Calculated properties

1. Zr2Te3SeCl4 (Cm, #8), [100]–[010] shear strain: +4.5%: PET-MAD-S 1.6 (machine-learned potential) lowest optical phonon at the zone centre (negative if imaginary) 42.41 cm⁻¹
2. TiTaW (P3m1), (11-20) surface, 6.8 Å film: HSE06 work function 4.79 eV
3. CrIr3 (Pm-3m, #221): r2SCAN (remark: metallic, and in good metals electrons carry most of the heat) electronic thermal conductivity by Wiedemann Franz at 300 K (PBEsol) 87 W/(m K), bulk over shear modulus 1.44, longitudinal sound speed 5.66 km/s, transverse sound speed 3.40 km/s, mean sound speed 3.76 km/s, Debye temperature 467 K, minimum lattice thermal conductivity 1.2 W/(m K)
4. beta-KCeF4: r2SCAN+U energy above hull 0.0 meV/atom, density 4.56 g/cm³
5. PdTiSe2 (P21/c): r2SCAN+rVV10 states at the Fermi level 0.042 per eV per atom
6. cubic aluminum monophosphide: LDA volume 20.1 Å³/atom
7. SmSF(001) deposited on rhombohedral MoS2(0001): r2SCAN+rVV10 work of separation 0.298 J/m², shortest distance across 3.48 Å, interface dipole -0.105 eV
8. MnAsSe (Pmn21, #31): r2SCAN states at the Fermi level 0.32 per eV per atom
9. La2PS (Pmmn): r2SCAN+rVV10 absorption of a small sphere in water (400 to 700 nm) 9.5 μm²/μm³, absorption of a small sphere in water (700 to 1350 nm) 26 μm²/μm³
10. zinc-blende gallium mononitride: TASK theoretical band gap 2.76 eV [measured: band gap 3.23 eV (zincblende, 298 K)]
11. calcium lanthanum sulphide (I-42d, #122): r2SCAN highest phonon frequency 314 cm-1, highest longitudinal phonon frequency at gamma 314 cm-1, mean phonon frequency 174 cm-1, Debye temperature of the mean phonon frequency 335 K, widest phonon gap 0 cm-1, zero point energy 32.4 meV/atom
12. SrLa4Si3O13 (P63, #173): r2SCAN (remark: signs depend on the cell's orientation) piezoelectric stress coefficient (e14) -0.04 C/m², piezoelectric stress coefficient (e15) 0.08 C/m², piezoelectric stress coefficient (e31) 0.19 C/m², piezoelectric stress coefficient (e33) 0.05 C/m²
13. praseodymium scandium oxide (Pnma, #62): r2SCAN0 formation energy -3.86 eV/atom
14. Y3Mg3ZnAl2 (P-62m, #189): r2SCAN elastic constant (C11) 93.4 GPa, elastic constant (C12) 26.5 GPa, elastic constant (C13) 54.9 GPa, elastic constant (C33) 76.5 GPa, elastic constant (C44) 61.7 GPa
15. AuCu2GeTe4 (I-42m), neutral Cu vacancy, 32-atom cell, from the pure elements: r2SCAN+SOC (remark: doubtful: it includes the strain energy of another functional's geometry) formation energy 0.64 eV
16. corundum-type V2O3 (R-3c): PET-OMat-S (machine-learned potential) lowest optical phonon at the zone centre (negative if imaginary) 212.0 cm⁻¹
17. ScHf2B6 (P6/mmm): r2SCAN permittivity at 633 nm (ε1) 8.6, permittivity at 633 nm (ε2) 14
18. Ta2MoTe2S4 (P3m1): r2SCAN+rVV10 field gradient Vzz (Mo) -4.32 ×10²¹ V/m², field gradient's asymmetry (Mo) 0.00, quadrupole coupling size (Mo) 2.30 MHz, highest NQR line (Mo) 0.690 MHz
19. CoCO3 (R-3c): r2SCAN+U highest phonon frequency 1552 cm-1, highest longitudinal phonon frequency at gamma 1552 cm-1, mean phonon frequency 571 cm-1, Debye temperature of the mean phonon frequency 1096 K, widest phonon gap 303 cm-1, zero point energy 106.3 meV/atom
20. RuSnPb (Ima2, #46): PBEsol+SOC (remark: doubtful: it includes the strain energy of another functional's geometry) formation energy 0.05 eV/atom
21. Zr2WAl3 (R-3m, #166): r2SCAN elastic constant (C11) 257 GPa, elastic constant (C12) 80.2 GPa, elastic constant (C13) 90.1 GPa, elastic constant (C33) 278 GPa, elastic constant (C44) 107 GPa, elastic constant (C14) 11.5 GPa
22. Cs2Cr(NO3)5 (P3221, #154): r2SCAN+U magnetisation 0.097 T
23. Na4BeCl6 (Cc): r2SCAN+rVV10 energy above hull 60 meV/atom, cohesive energy 3.46 eV/atom, density 1.93 g/cm³
24. ScInO3 (R-3, #148), Mg incorporated on the Sc sublattice (Mg(Sc)): HSE06 transition level above valence band (0/-1) 0.72 eV, transition level below conduction band (0/-1) 4.16 eV
25. In2AlAs3 (I-4m2): HSE06 + spin-orbit coupling undoped carriers of each sign (600 K) 2.8e+14 per cm³, undoped carriers of each sign (900 K) 1.8e+16 per cm³
26. MgHg2CdTe4 (I-42m): r2SCAN+rVV10 bulk modulus 42 GPa
27. TiNiPt3 (C2/m, #12): r2SCAN magnetisation 0.13 T, spin polarisation at Fermi level -44 %
28. CuIrTe4 (C2/m, #12): r2SCAN+rVV10 states at Fermi level with spin-orbit coupling 0.41 per eV per atom
29. rock-salt lead monosulfide: GW (G0W0 from PBE) theoretical smallest direct gap 0.763 eV [measured: smallest direct gap 0.41 eV (rocksalt, 300 K)]
30. Ti5Mo3 (Pmm2, #25): r2SCAN mean Bader basin volume (Ti) 13.6 Å³, mean Bader basin volume (Mo) 20.9 Å³
31. Ba4MgSi2N6 (Fddd): HSE06 lattice thermal conductivity in its best direction at 300 K by the Boltzmann equation in HSE06 5.01 W/(m K)
32. K2GaAsI6 (R3, #146): r2SCAN+rVV10 mean Bader basin volume (K) 25.3 Å³, mean Bader basin volume (Ga) 19.9 Å³, mean Bader basin volume (As) 18.9 Å³, mean Bader basin volume (I) 49.9 Å³